Calculated properties

Compound, Space group, Theory, Result
black phosphorus, Cmce, r2SCAN+rVV10, unit cell volume (8 atoms) 157.2 Å³
Nb₂Fe₃Mo, R3̄m, HSE, "unit cell volume (hexagonal axes, 18 atoms) 241.1 Å³; volume per atom 13.40 Å³"
TiW₄, C2/m, r²SCAN, unit cell volume 158.6 Å³; number of atoms in the cell 10; volume per atom 15.86 Å³
C6H3O2NCl2, P21/m, r2SCAN+D4, unit cell volume 352.0 Å³; number of formula units Z 2